compound  space group  theory  remark  result
FeAuNi  I4mm  BLYP  another spin order may be lower  magnetic moment 3.50 μB per formula unit
Mn4Se3S  P-43m  HSE06  not the ground state  net moment per formula unit 20.00 μB
Fe2Rh3Au2P  Pbam  PBE  another spin order may be lower  total magnetic moment 6.86 μB/formula unit
SrFe2P2  I4/mmm  r2SCAN  -  total magnetic moment 0.00 μB per formula unit